Task: estimate the r2SCAN+rVV10 result for Ba₃LaS₄ (P2/c).
Answer: root-mean-square displacement of Ba along one axis at 298 K 0.096 Å, root-mean-square displacement of La along one axis at 298 K 0.090 Å and root-mean-square displacement of S along one axis at 298 K 0.099 Å

Q: What does r2SCAN+rVV10 give for Ba₃Ag₂S₄ (C2/m)?
A: The root-mean-square displacement of Ag along one axis at 298 K is 0.144 Å, the root-mean-square displacement of Ba along one axis at 298 K is 0.103 Å and the root-mean-square displacement of S along one axis at 298 K is 0.104 Å.

Q: What does r2SCAN give for YCr2Si2 (I4/mmm)?
A: The root-mean-square displacement of Y along one axis at 298 K is 0.069 Å, the root-mean-square displacement of Cr along one axis at 298 K is 0.072 Å and the root-mean-square displacement of Si along one axis at 298 K is 0.073 Å.

Q: What does r2SCAN give for KZnP (P63/mmc)?
A: The root-mean-square displacement of K along one axis at 298 K is 0.130 Å, the root-mean-square displacement of Zn along one axis at 298 K is 0.098 Å and the root-mean-square displacement of P along one axis at 298 K is 0.105 Å.